{"formula": "yttrium iron sulfide YFe2S3", "sg": "P-3m1, No. 164", "xc": "TM", "remark": "not the ground state", "density of electronic states g(E) within roughly 0.2 eV on either side of the Fermi level [states/eV per atom]": 0.562, "DOS spin polarization near EF [%]": -82.73, "highest spin moment of any atom [Bohr magnetons]": 3.132}
{"formula": "ZrPtGe", "sg": "P63mc", "xc": "DFT (PBEsol)", "density of electronic states g(E) within roughly 0.2 eV on either side of the Fermi level [states/eV per atom]": 0.264, "energy per atom referenced to the F-43m structure [meV per atom]": 28.67}